DFT (r2SCAN) predicts that C1 N1 Ti4 in P2_1/c has a cell volume of 152.3 Å³ and a number of atoms in the cell of 12.
DFT (LDA) predicts that Ge1 Mo1 Si1 in I4mm has a cell volume of 83.19 Å³, a number of atoms in the cell of 6 and a volume per atom of 13.86 Å³.
r²SCANh gives Zn3WN4 in Pmn21 a cell volume of 194.4 Å³ and a number of formula units Z of 2.
Stillinger-Weber (force field) gives Cd1 Hg3 Se3 Te1 in R3m a cell volume (hexagonal axes) of 705.7 Å³ and a number of formula units Z of 3.
DFT (PBEsol) gives Ga1 Hf5 Zn2 in I4/mmm (remark: doubtful: it relaxed to a cell whose proportions differ from the given one's by over 8%) a cell volume (16 atoms) of 293.3 Å³.
MACE-MPA-0 (machine-learned potential) predicts that Pd1 Rb2 S2 in Immm has a cell volume (Z = 2) of 271.1 Å³.
DFT (PBEsol) predicts that TaTiN2 in P-62m has a cell volume of 120.8 Å³ and a number of formula units Z of 3.
hybrid DFT (HSE06) predicts that Co2 Cu2 Ni1 Ta1 in Imm2 (remark: doubtful: the cell isn't fully relaxed) has a cell volume (12 atoms) of 152.8 Å³.
DFT (PBEsol) predicts that W2MoRu in Fm-3m has a cell volume of 241.0 Å³ and a number of formula units Z of 4.
MACE-MPA-0 (machine-learned potential) gives Ge2 O8 Ti1 Zr1 in P2 a cell volume of 144.7 Å³ and a number of formula units Z of 1.
PET-MAD-S 1.6 (machine-learned potential) predicts that Ag1 Na1 Se1 in P6_3/mmc has a cell volume (Z = 2) of 134.9 Å³ and a volume per atom of 22.48 Å³.
DFT (PBEsol) gives Ag4 Mg1 Ni3 Pd1 in Imm2 a cell volume (Z = 2) of 256.9 Å³.
DFT (r2SCAN) predicts that Au5 Cu4 in I4/mmm has a cell volume (Z = 2) of 269.3 Å³.
DFT (r2SCAN) gives Mg1 N2 Nb1 in I4_1/amd a cell volume of 163.8 Å³ and a number of atoms in the cell of 16.
DFT (PBEsol) gives Ba2 O6 Sn1 Ti1 in Fm-3m a cell volume of 530.3 Å³ and a number of formula units Z of 4.
PET-OMat-S+D3(BJ) (machine-learned potential) gives Bi1 Sb3 Te6 in Pm a cell volume of 324.6 Å³ and a number of formula units Z of 1.
r²SCAN+SOC gives Ti6CuTeSe in P-6 a cell volume of 149.9 Å³ and a number of formula units Z of 1.
DFT (LDA) predicts that Au3 Ta1 in I4/mmm has a cell volume of 133.9 Å³ and a number of formula units Z of 2.
DFT (r2SCAN) gives ordered InP0.6Sb0.4 in R3m a cell volume (hexagonal axes, 30 atoms) of 880.9 Å³.
vdW-DF-cx predicts that Hf3Si in I4/mmm has a cell volume (Z = 2) of 153.4 Å³.
r²SCAN+rVV10 gives InTaS3I in P-1 a cell volume (Z = 2) of 419.6 Å³ and a volume per atom of 34.97 Å³.
DFT (LDA) gives Hf1 In1 Ir1 Ru1 in F-43m a cell volume of 257.0 Å³ and a number of formula units Z of 4.
DFT (r2SCAN) predicts that Al1 B2 Ga2 N5 in R3m has a cell volume (hexagonal axes) of 541.0 Å³ and a number of formula units Z of 6.
MACE-MPA-0 (machine-learned potential) predicts that Cr3 N4 Nb4 W1 in Amm2 has a cell volume of 278.0 Å³ and a number of atoms in the cell of 24.